First-principles data

We ran r2SCAN+rVV10 on tetragonal BiGaTeCl₄ (I4̄, no. 82) and found that its energy above the convex hull is 0.0 meV atom⁻¹, its cohesive energy Ec is 3.01 eV atom⁻¹, its ρ is 4.25 g/cc and its E_form (SOC) is -1.072 eV atom⁻¹. We ran r2SCAN on cubic Mg₃Ir₃Si₈ (F4̄3m, no. 216) and found that its number of interstitial electrons per formula unit is 0.27. When Ni substituting for Au (site 1 of 3) in PtAu3 (Pmm2) (1 in 24) is calculated with r2SCAN, the cell parameter a is 2.849 Å, the unit-cell parameter b is 4.794 Å, the unit cell dimension c is 4.903 Å, the doped-site bond distance d_avg, averaged over the 12 nearest neighbours is 2.817 Å and the ΔV/V (per-atom volumes) is -1.160 %. When tetragonal Zr₂Sb (I4/mmm, no. 139) is calculated with r2SCAN, the Drude plasma frequency in the a direction is 4.1 eV and the Drude plasma energy ħω_p in the c direction is 2.5 eV. When a (133)-oriented orthorhombic NbMo₅ surface (Cmmm, no. 65) is calculated with r2SCAN+rVV10, the E_surf is 3.42 J m⁻². When Sr2TeI2 (P-3m1) (-1% biaxial strain in the (0001) plane) is calculated with HSE06+D3, the cell parameter a is 4.709 Å, the unit cell dimension c is 11.11 Å, the ρ is 4.332 g/cc, the ⟨dNN⟩ is 3.283 Å, the shortest Sr–neighbor distance in the first coordination shell is 3.269 Å and the maximum first-shell Sr–neighbour separation r_max is 3.340 Å. We ran a model fitted to full electron-phonon transport (PBEsol, on bands fitted to HSE06's) on trigonal CaAs₂O₆ (P3̄1m, no. 162) and found that its maximum n-type power factor (direction-averaged, from a model fitted to full matrix elements) is 3.0 μW/(cm K²). When orthorhombic Zr₃NiN (Cmcm, no. 63) is calculated with HSE06, the frequency of the lowest Γ-point optical mode (negative values denote imaginary frequencies) is 106.8 1/cm. We ran r2SCAN with spin–orbit coupling on hole carriers in triclinic C₅H₁₂CuIN₂S (P1̄, no. 2) (remark: The holes are so heavy that they may hop rather than move in bands, which the calculation assumes) and found that its thermopower at 300 K for a doping level of 1e+18 cm⁻³ is 683 μV/K, its thermopower at 300 K for a doping level of 1e+19 cm⁻³ is 484 μV/K, its thermopower at 300 K for a doping level of 1e+20 cm⁻³ is 290 μV/K and its thermopower at 300 K for a doping level of 1e+21 cm⁻³ is 125 μV/K. When cubic CsFeO₂ (Fd3̄m, no. 227) is calculated with r2SCAN+U with independent particles and r2SCAN+U's gap, where absorption reaches 1 per μm (remark: by direct transitions alone, 0.05 eV above the indirect gap), the optical absorption edge taken at α = 1 μm⁻¹ is 3.97 eV. We ran r2SCAN+rVV10 on triclinic C₁₈H₁₀F₁₂I₂N₂ (P1̄, no. 2) and found that its C 2p orbital occupancy per atom is 2.4, its C 2p-band center vs. VBM (occupied states) is -5.38 eV, its H 1s orbital occupancy per atom is 0.7, its H 1s-band center vs. VBM (occupied states) is -5.65 eV, its N 2p orbital occupancy per atom is 3.6 and its N 2p-band center vs. VBM (occupied states) is -3.62 eV. When the (10-10) surface of Hf6Sn2Ge (P-62m) (13.1 Å film) is calculated with SG4, the E_vac − EF is 3.94 eV. We ran HSE06 on cubic PbCu₄Au₃O₁₂ (Im3̄, no. 204) and found that its magnetic moment is 0.05 μB/atom. We ran r2SCAN+rVV10 on Bi(0001) on top of GaAs(110) (remark: this method failed a lab check: work of separation) and found that its ideal work of separation (W_sep) is 0.42 J m⁻². We ran r2SCAN with spin–orbit coupling on orthorhombic Ba₂Cu₂O₅ (Pna2₁, no. 33) (remark: The undoped crystal's own electrons and holes change the coefficient by 10 μV/K or more up to 10¹⁹ per cm³ at 900 K, and the second set's often at heavier doping and lower temperature too. Those values, of which some even have their sign reversed, hang on the gap, and on giving electrons and holes the same relaxation time. r2SCAN usually makes a gap too narrow; The holes are so heavy that they may hop rather than move in bands, which the calculation assumes) and found that its Seebeck tensor component Saa at 900 K without doping is -740 μV/K. When tetragonal Ni₄In (I4/m, no. 87) is calculated with r2SCAN, the abs(CQ) for In is 13.8 MHz and the highest In NQR frequency is 2.29 MHz. When hexagonal Nb₂MnFe₃ (P6₃/mmc, no. 194) is calculated with r2SCAN with spin–orbit coupling, the orbital contribution to the Nb magnetic moment with spins oriented along the c axis is -0.007 μ_B and the local orbital moment on Nb for spin quantisation along the a axis is -0.006 μ_B. We ran r2SCAN+rVV10 on monoclinic In₂S₅ (Cc, no. 9) (for T = 300 K) and found that its a-axis lattice thermal conductivity of a single 100 nm grain is 0.98 W/mK, its intragranular κ_lat along the b axis (grain size 100 nm) is 0.42 W/mK and its intragrain lattice thermal conductivity along c for a grain size of 100 nm is 0.66 W/mK. We ran r2SCAN+U on orthorhombic Mg₁₄NiFeO₁₆ (Pmmm, no. 47) and found that its main component Vzz of the EFG tensor at Ni is -2.05 ×10²¹ V/m², its electric field gradient asymmetry η at the nickel nucleus is 0.22, its abs(CQ) for Ni is 8.04 MHz, its highest Ni NQR frequency is 4.05 MHz, its main component Vzz of the EFG tensor at Fe is 18.7 ×10²¹ V/m² and its electric field gradient asymmetry η at the iron nucleus is 0.04. We ran MS-B86bl on a (100)-oriented tetragonal SrAg₃Ga surface (I4mm, no. 107) (4.7-Å-thick slab) and found that its electronic density of states near the Fermi level (within about 0.2 eV) is 0.513 states/eV per atom. When LiSr3In2 (P-3m1) is calculated with r2SCAN, the magnetic moment is 0.01 μB/atom. When V11W2 (R-3m) is calculated with r2SCAN (remark: metallic, and in good metals electrons carry most of the heat), the B/G is 2.65, the longitudinal speed of sound is 5.63 km/s, the transverse wave speed cT is 2.82 km/s, the average sound velocity is 3.16 km/s, the Debye temperature θD is 391 K and the κph,min is 1.1 W/mK. When cubic HfFeIrAl (F4̄3m, no. 216) is calculated with r2SCAN, the energy above the convex hull is 50 meV atom⁻¹, the cohesive energy Ec is 6.15 eV atom⁻¹, the ρ is 12.98 g/cc and the E_form (SOC) is -0.715 eV atom⁻¹. We ran r2SCAN+U on monoclinic Cu₃VO₅ (P2₁/m, no. 11) and found that its maximum local moment m_max is 0.58 μ_B, its spontaneous magnetization is 0.00 T and its energy change from FM to the most stable non-FM ordering is -8 meV per magnetic atom.